[evGW0 from r²SCAN] YAlSe2S [Pnma, no. 62]: E_g^dir (evGW₀) = 3.10 eV
[evGW0 from r²SCAN] B9C2N9 [P1, no. 1]: E_g^dir (evGW₀) = 4.17 eV
[evGW0 from r²SCAN] (S4)(S6)(As4O6)2 [Cm, no. 8]: E_g^dir (evGW₀) = 2.82 eV